First-principles data

orthorhombic InCuLi₂F₈ (#65) by DFT-r2SCAN → total spin moment 0.00 μB per formula unit
monoclinic ReUO₆ (#7) by r2SCAN+rVV10 → total spin moment 0.00 μB per formula unit
orthorhombic ZnCd₂Se₃ (#44) by DFT-HSE06 → total spin moment 0.00 μB per formula unit
cubic AlSc₂O₄ (#227) by DFT-r2SCAN → total spin moment 0.00 μB per formula unit